At the r2SCAN level, BaCa2MgPt (P4/mmm) shows an energy above hull of 81 meV/atom, a cohesive energy of 3.18 eV/atom, a states at Fermi level of 0.48 per eV per atom, an unenhanced Sommerfeld coefficient of 5.65 mJ/(mol K²), a density of 4.26 g/cm³ and a formation energy with spin-orbit coupling of -0.439 eV/atom. At the r2SCAN level, GaGeSr2 (Amm2) shows an energy above hull of 15 meV/atom, a cohesive energy of 3.22 eV/atom, a states at Fermi level of 0.34 per eV per atom, an unenhanced Sommerfeld coefficient of 3.20 mJ/(mol K²) and a density of 4.42 g/cm³.